First-principles data

Within DFT-r2SCAN, amorphous Zr80Al20 oxynitride with 44% N (remark: a learned potential made the glass) is found to have an εs of 26.3. SrLaCrO4 in No. 107 was studied in r²SCAN+U, where its one-dimensional rms displacement of Sr atoms at 298 K equals 0.073 Å, its one-dimensional rms displacement of La atoms at 298 K equals 0.069 Å, its one-dimensional rms displacement of Cr atoms at 298 K equals 0.053 Å and its one-dimensional rms displacement of O atoms at 298 K equals 0.088 Å. Ba2CoInO5 in No. 4 was studied in r²SCAN+U, where its elastic stiffness constant C44 equals 36.3 GPa, its elastic stiffness constant C55 equals 47.8 GPa, its elastic stiffness constant C66 equals 42.0 GPa, its elastic stiffness constant C15 equals 0.0 GPa, its elastic stiffness constant C25 equals 0.2 GPa and its elastic stiffness constant C35 equals -1.0 GPa. Sr3InO in No. 221 was studied in DFT-PBEsol (remark: without LO-TO splitting), where its highest phonon wavenumber at q = 0 (without LO–TO splitting) equals 220 1/cm. Rb2In2B2P4O16(OH)2 in No. 2 was studied in DFT-r2SCAN, where its ΔEf equals -2.30 eV atom⁻¹. Within r²SCAN+U, Sr3YNi2O8 in No. 38 is found to have a slope of ln(magnetic moment) vs. ln(volume) of 2.40 and a bulk modulus of 138 GPa. Within r²SCAN+U, Li2CrCl4 in C2/m is found to have an electron effective mass along the b axis of 2.0 m₀, an electron effective mass me* at 20° to [101] of 2.1 m₀ and an electron effective mass me* at 17° to [10−1] of 32 m₀. A (101) slab of Gd2O2Te (gadolinium oxytelluride) in No. 139 (film thickness 11.2 Å) was studied in PBEsol+SOC, where its conduction band minimum below the vacuum level equals 2.09 eV. The point defect O_i in tetrabasic lead sulfate (Pb5O4(SO4)) was studied in DFT-HSE06, where its (0/2+) charge transition level above the VBM equals 0.71 eV, its (0/2+) charge transition level below the CBM equals 2.73 eV, its (2-/0) charge transition level above the VBM equals 1.57 eV and its (2-/0) charge transition level below the CBM equals 1.88 eV. Within DFT-r2SCAN, Ga5As2PS3 in No. 25 (remark: signs depend on the cell's orientation) is found to have a second harmonic generation (SHG) coefficient d31 of 34.7 pm/V, a second harmonic generation (SHG) coefficient d32 of -33.3 pm/V and a second harmonic generation (SHG) coefficient d33 of 3.65 pm/V. The point defect As_Ga in Ga40O60 glass (site-averaged) was studied in DFT-r2SCAN (remark: the same calculation in HSE06 failed its lab check; a learned potential made the glass), where its (1+/2+) charge transition level above the VBM equals 1.96 eV, its (0/1+) charge transition level above the VBM equals 1.04 eV, its (1-/0) charge transition level above the VBM equals 3.73 eV and its (0/2+) charge transition level above the VBM equals 1.50 eV. BaMnSe2 in No. 14 (calculated at 300 K) was studied in r²SCAN+rVV10, where its lattice thermal conductivity along the a axis equals 1.7 W/m-K, its lattice contribution to the b-axis thermal conductivity equals 2.0 W/m-K and its lattice part of the thermal conductivity along c equals 1.6 W/m-K. Al4CO4 (aluminium tetraoxycarbide) in No. 36 was studied in DFT-r2SCAN, where its εs equals 5.9. RbPbAsO4 in No. 11 was studied in DFT-HSE06, where its calculated bandgap energy equals 4.64 eV. Within r²SCAN shifted to the HSE06 gap, huntite-type yttrium gallium borate is found to have a photon energy hν at the 1 per micron onset of direct absorption of 7.11 eV, a calculated absorption onset energy minus bandgap of 0.35 eV, a photon energy hν at the 10 per micron onset of direct absorption of 7.66 eV, a direct contribution to the absorption coefficient at 589 nm of 0.00 per μm and an ideal PCE at 0.5 μm absorber thickness (direct transitions only) of 0.0 %. The point defect S_Cd in ordered CdSe0.25S0.75 in No. 31 (2a site at (0, 0.82, 0.48)) was studied in r²SCAN+rVV10 with HSE06 band edges, where its PL band width W(300 K) for electron capture by the +1 state equals 0.42 eV. Within RPA, monoclinic Li2ZrO3 in C2/c (on the r2SCAN structure) (remark: from hcp Zr) is found to have a ΔEf of -2.96 eV atom⁻¹. When it is measured, the formation enthalpy is -1760.2 kJ/mol (298.15 K). CsTi6Sb8 in No. 191 was studied in r²SCAN+rVV10, where its magnetization M equals 0.00 μ_B/atom. AgCu2F6 in No. 14 was studied in DFT-r2SCAN, where its band gap pressure coefficient equals -36.3 meV/GPa, its calculated V(dE_g/dV) equals 2.40 eV, its calculated aV (lowest direct gap) equals 2.68 eV, its slope of ln(magnetic moment) vs. ln(volume) equals -0.03 and its bulk modulus equals 66.1 GPa. Within DFT-HSE06, the point defect V_Ag in Ag2InAlTe4 in No. 82 (2c site (0, 0.5, 0.25)) is found to have a (1-/0) charge transition level above the VBM of 0.05 eV and a (1-/0) charge transition level below the CBM of 1.48 eV. hetaerolite (zinc manganese oxide) was studied in r²SCAN0, where its calculated bandgap energy equals 4.10 eV. As measured, it has a band gap of 1.7 eV (spinel, p-type). Within r²SCAN+U, Tl2CdUBr8 in No. 10 is found to have a Vzz(Tl) of -7.08 ×10²¹ V/m², an asymmetry parameter of the electric field gradient at Tl of 0.82, a Vzz(Cd) of -17.7 ×10²¹ V/m² and an asymmetry parameter of the electric field gradient at Cd of 0.19. Within r²SCAN+rVV10, a (100) slab of AgCr2Te4 in No. 227 (terminated by 2 Te, with 2 Cr beneath) is found to have a vacuum work function of 5.36 eV. Within rVV10, ZnAg3 in No. 221 is found to have a lowest optical phonon frequency at Γ (imaginary shown as negative) of 93.30 1/cm. NaAg2ScCl6 in No. 146 was studied in RS-DDH, where its calculated direct band gap equals 5.540 eV. Mg4Ag3Ga2 in No. 12 was studied in DFT-r2SCAN, where its bulk resistivity times mean free path along the axis where the product is largest equals 17.5 ×10⁻¹⁶ Ω m². Within DFT-HSE06, PdC8O2N2H10I2 in No. 2 is found to have a calculated bandgap energy of 3.45 eV. Within QSGW, cubic BZO in No. 221 (-2% strain applied along the [001] axis) is found to have a calculated bandgap energy of 5.55 eV. Measurements on unstrained BaZrO3 (cubic perovskite, Pm-3m) find a band gap of 5.3 eV. Within r²SCAN+rVV10, CsSbTeSe in No. 160 is found to have a calculated Eg (direct) of 1.55 eV. Within DFT-r2SCAN, a (001) slab of YMn2Ge2 in No. 139 is found to have a vacuum work function of 3.13 eV. Within DFT-r2SCAN, CaIrSn5 in No. 123 is found to have a Ca-3d N(EF) per eV per Ca atom of 0.11, an Ir-5d N(EF) per eV per Ir atom of 0.36, a Sn-5s N(EF) per eV per Sn atom of 0.077 and a Sn-5p N(EF) per eV per Sn atom of 0.25. Within r²SCAN+rVV10, C6H7NO2 in No. 2 is found to have a hole effective mass at 20° from the c axis of 2.1 m₀, a hole effective mass at 13° from the normal to the bc plane of 4.7 m₀ and a hole effective mass at 12° from the b axis of 5.5 m₀.